Simulation summary

beta-manganese dioxide (No. 136), start: r²SCAN; spin-polarised G0W0 from r2SCAN (with PBEsol+U's spin-orbit coupling added); CBM exchange splitting Δex (G₀W₀/r²SCAN + SOC): 0.00 eV; r2SCAN+G0W0+SOC separation between the conduction band edge and the lowest unoccupied d state: 0.00 eV
ordered Hf0.5Ti0.5Zn2 (No. 216); DFT-r2SCAN; partial DOS of Hf 5d states at EF per eV and Hf atom: 0.52; partial DOS of Ti 3d states at EF per eV and Ti atom: 0.95; partial DOS of Zn 3d states at EF per eV and Zn atom: 0.012
Zr2CN (P4/mmm); DFT-r2SCAN; root mean square atomic displacement (Zr, ∥ c, 298 K): 0.051 angstrom; rms displacement of Zr perpendicular to c at 298 K: 0.053 angstrom; root mean square atomic displacement (C, ∥ c, 298 K): 0.060 angstrom; rms displacement of C perpendicular to c at 298 K: 0.061 angstrom; root mean square atomic displacement (N, ∥ c, 298 K): 0.060 angstrom; rms displacement of N perpendicular to c at 298 K: 0.063 angstrom
SrIrAgGe (No. 129); DFT-r2SCAN; shortest Ir–Ge bond length: 2.46 angstrom; smallest silver–silver separation d_min: 2.91 angstrom; shortest Sr–Ge bond length: 3.23 angstrom